DFT results

Al3GaPAs2Sb [P1] | PBE0 (remark: doubtful: it includes the strain energy of another functional's geometry) | energy of mixing from Ga4PAs2Sb and Al4PAs2Sb in the I-4 structure: 2.005 meV/atom